Computed values

crystal	space group	method	result
NaAg4Cl5	P-1, #2	PBE+D4	unit-cell volume 215.1 Å³; number of formula units Z 1
trigonal Se	-	r2SCAN+D3(BJ)	conventional cell volume (3 atoms) 81.02 Å³
Ru2TiSi	Fm-3m, #225	revPBE+D3	unit cell volume (16 atoms) 205.6 Å³
Ba4NpPu3O12	R-3, #148	r2SCAN+U	unit cell volume (hexagonal axes, Z = 3) 1025 Å³; volume per atom 17.09 Å³
Ti2TaMn	I4/mmm, #139	PET-OMat-S (machine-learned potential)	unit cell volume 249.0 Å³; number of atoms in the cell 16; volume per atom 15.56 Å³
NdNi2P2	I4/mmm	DFT-r2SCAN	unit-cell volume 147.8 Å³; number of atoms in the cell 10
Cu5Ni2O8	Immm	DFT-r2SCAN	unit cell volume (30 atoms) 354.3 Å³
Lu2ZrP3	I4/mmm, #139	r2SCAN+SOC	unit-cell volume 238.9 Å³; number of formula units Z 2